r2SCAN meta-GGA gives the Si interstitial in monoclinic Nb6C5 a binding energy of one added Si atom of -3.20 eV, a volume that one added Si atom takes up of 13.4 Å³ and a change of the cell's net moment with one Si atom added of 0.00 μB.